DFT results

According to optB86b-vdW, Zr3CoNi2Si3 in #189 has a DOS within ~0.2 eV of E_F of 0.554 states/eV per atom. According to r2SCAN, ZrNiCuSi2 (100) in #119 (d_slab = 7.4 Å) has a DOS within ~0.2 eV of E_F of 0.577 states/eV per atom. At the HSE06 level, MgYZn2Ga in #119 shows a DOS within ~0.2 eV of E_F of 0.408 states/eV per atom. At the rev-vdW-DF2 level, MoTiSe4 in C2/m (on the lattice of HfTiSe4) shows a DOS within ~0.2 eV of E_F of 0.758 states/eV per atom, a spin polarization near E_F of 0.05 % and a largest local spin magnetic moment μ_spin of 0.582 μ_B. According to rVV10, Hf2TaSe4Te2 in P3m1 has a DOS within ~0.2 eV of E_F of 0.400 states/eV per atom, a Hill shear modulus of 21.62 GPa, an aggregate Young's modulus Y (VRH) of 53.69 GPa, a C11 of 94.23 GPa, a C12 of 20.73 GPa and a C13 of 14.17 GPa. At the r2SCAN level, HfTa2C in #65 (uniaxial [100] strain of +3%, laterally clamped) shows a DOS within ~0.2 eV of E_F of 0.496 states/eV per atom, a ⟨v_F⟩ of 4.590 10⁵ m/s, an E(ε) − E(0) of 15.00 meV atom⁻¹ and an axial stress under uniaxial loading (tensile positive) of 9.714 GPa. At the HISS level, the (11-20) surface of Ni3C in P6322 (4.5 Å film) shows a DOS within ~0.2 eV of E_F of 0.395 states/eV per atom. At the LDA level, the (110) surface of CoNiAs in F-43m (5.7 Å film) shows a DOS within ~0.2 eV of E_F of 0.660 states/eV per atom. At the HSE06 level, WCo (10-10) in #194 (d_slab = 8.3 Å) shows a DOS within ~0.2 eV of E_F of 0.465 states/eV per atom. According to HSE06, ScRhCu2 in I4/mmm has a DOS within ~0.2 eV of E_F of 0.253 states/eV per atom and a ⟨v_F⟩ of 6.011 10⁵ m/s. According to PBEsol, InSbSTe2 in #44 (lattice parameters set to BiSbSTe2 values) has a DOS within ~0.2 eV of E_F of 0.512 states/eV per atom. At the HSE06 level, V2Sn (110) in #139 (d_slab = 4.6 Å) shows a DOS within ~0.2 eV of E_F of 0.731 states/eV per atom.